| formula | space group | method | remark | ratio of bulk to shear moduli (K/G) | longitudinal sound velocity [km s⁻¹] | v_t [km s⁻¹] | Debye sound velocity v_D [km s⁻¹] | Θ_D [K] | minimum phonon thermal conductivity [W m-1 K-1] |
|---|---|---|---|---|---|---|---|---|---|
| Cs₄Mg₃F₁₀ | Cmce | r²SCAN | - | 2.13 | 3.85 | 2.07 | 2.31 | 263 | 0.65 |
| CaScAu₂Si₂ | P-6m2 | r²SCAN | metallic, and in good metals electrons carry most of the heat | 1.63 | 4.58 | 2.66 | 2.95 | 328 | 0.77 |